DFT results

Within r²SCAN, Zn₃Be₂S₅ [Cm] is found to have a volume of the conventional unit cell of 695.2 Å³ and a number of formula units Z of 4.
TlAuS2 [P4/mbm] was studied in r²SCAN, where its volume of the conventional unit cell equals 201.5 Å³ and its number of formula units Z equals 2.